First-principles data

compound, symmetry, theory, result
RbKPt, F-43m, DFT-r2SCAN, conventional cell volume 457.7 Å³; number of atoms in the cell 12
NbCr2CN2, No. 156, DFT-r2SCAN, conventional cell volume 54.60 Å³; number of formula units Z 1
Zr5Sb4, No. 193, r²SCAN+rVV10, conventional cell volume (Z = 2) 396.4 Å³
ZrPd2In, Fm-3m, SevenNet-l3i5 (machine-learned potential), conventional cell volume 292.6 Å³; number of atoms in the cell 16; volume per atom 18.29 Å³
TaVP2, No. 44, PET-OMat-S (machine-learned potential), conventional cell volume (Z = 2) 117.6 Å³
Hf3SiN2, No. 194, DFT-r2SCAN, conventional cell volume 163.9 Å³; number of formula units Z 2; volume per atom 13.66 Å³
BaSrBiInS5, No. 36, SG4, conventional cell volume (36 atoms) 910.5 Å³
MgCd2SSe2, Cm, DFT-r2SCAN, conventional cell volume (12 atoms) 320.8 Å³
HfSnSi2O8, No. 71, DFT-PBEsol, conventional cell volume (Z = 2) 240.8 Å³
HfPtS2Se2, No. 156, PBE+D3(BJ), conventional cell volume (Z = 1) 131.5 Å³; volume per atom 21.92 Å³
SnHgS2, R3m, DFT-HSE06, conventional cell volume (hexagonal axes) 320.2 Å³; number of atoms in the cell 12; volume per atom 26.68 Å³
CdPbGePAs, P1, DFT (LDA), conventional cell volume 117.5 Å³; number of formula units Z 1